Computed values

We ran rMS-RPBEl on CsAu3Te2 [P-3m1] and found that its volume of the unit cell (6 atoms) is 279.0 Å³.
We ran r2SCAN on AuPtYCa [Amm2] and found that its cell volume is 186.4 Å³ and its number of atoms in the cell is 8.
When NiHf3 [P4/mmm] is calculated with rev-vdW-DF2, the cell volume V (Z = 1) is 74.15 Å³ and the volume per atom is 18.54 Å³.
We ran r2SCAN on Sn2Zn2Y [Cmcm] and found that its cell volume is 425.2 Å³, its number of atoms in the cell is 20 and its volume per atom is 21.26 Å³.
When antimony sulfoiodide [Pnma] is calculated with PBE, the cell volume V is 409.4 Å³ and the number of formula units Z is 4.
When Cu3AgMo2Ta2 [P4mm] is calculated with r2SCAN, the conventional cell volume is 121.6 Å³, the number of atoms in the cell is 8 and the volume per atom is 15.20 Å³.
We ran LDA on BiSnIn2Ag [P3m1] and found that its unit cell volume (Z = 1) is 131.6 Å³ and its volume per atom is 26.32 Å³.
We ran r2SCAN on Cr4Ta4TiHf3 [P2/m] and found that its unit-cell volume (12 atoms) is 199.4 Å³.
When PdGeS3 [Pmma] is calculated with HSE06, the unit cell volume is 277.9 Å³, the number of atoms in the cell is 10 and the volume per atom is 27.79 Å³.
We ran HSE06 on In3AgLa2 [P3m1] and found that its unit cell volume (Z = 1) is 167.0 Å³ and its volume per atom is 27.84 Å³.
We ran r2SCAN+U on CrMnBO4 [Pnma] and found that its unit cell volume is 272.2 Å³ and its number of formula units Z is 4.
When Ag2ClBr [Fd-3m] is calculated with GFN1-xTB (tight binding), the conventional cell volume is 1497 Å³ and the number of atoms in the cell is 64.
When NiMgO2 [R-3m] is calculated with HSE06, the unit-cell volume (hexagonal axes) is 110.0 Å³ and the number of atoms in the cell is 12.
We ran PBE on AuTlO2 [R-3m] and found that its unit cell volume (hexagonal axes, 12 atoms) is 180.5 Å³.
When Fe2Se3 [C2/m] is calculated with PBE, the unit cell volume (Z = 4) is 493.6 Å³.
We ran vdW-DF on RbCsO8BrCl [R3m] and found that its cell volume V (hexagonal axes) is 708.2 Å³ and its number of formula units Z is 3.
We ran r2SCAN on Ge2IrO6 [P2_1/c] and found that its volume of the conventional unit cell is 703.4 Å³ and its number of formula units Z is 8.
We ran r2SCAN+rVV10 on AlScMgO4 [P2/m] and found that its unit-cell volume is 149.2 Å³ and its number of atoms in the cell is 14.
We ran HSE06 on AlLiSiS4 [I-4] and found that its unit cell volume (Z = 2) is 299.2 Å³ and its volume per atom is 21.37 Å³.
When kyawthuite (bismuth antimonate) is calculated with r2SCAN+D3, the unit cell volume (24 atoms) is 310.1 Å³.
We ran WC on Ni5CoSi6 [Pmm2] and found that its conventional cell volume is 135.2 Å³ and its number of formula units Z is 1.
We ran PBEsol on CdCuAgGeSe4 [C2] and found that its cell volume V (Z = 2) is 386.5 Å³.
We ran PBE on Hf2Zr2NbN5 [I4/mmm] and found that its unit cell volume is 233.7 Å³ and its number of atoms in the cell is 20.
When Be2SiON2 [P6_3mc] is calculated with r2SCAN, the unit-cell volume is 290.2 Å³, the number of formula units Z is 6 and the volume per atom is 8.060 Å³.